Computed values

- CSi$_{5}$ (space group P2/m): PET-OMAD-S (machine-learned potential) lowest optical phonon at the zone centre (negative if imaginary) 95.81 cm⁻¹, mean linear thermal expansion coefficient at 300 K 1.321 10⁻⁶/K, mean Grüneisen parameter at 300 K 0.223, heat capacity at constant pressure at 300 K 112.80 J/(mol K), entropy at 298.15 K 108.42 J/(mol K)
- La$_{3}$Ru$_{2}$Ga$_{7}$ (space group Cmmm): r²SCAN energy above hull 98 meV/atom, cohesive energy 4.27 eV/atom, states at Fermi level 0.51 per eV per atom, unenhanced Sommerfeld coefficient 14.4 mJ/(mol K²), density 7.06 g/cm³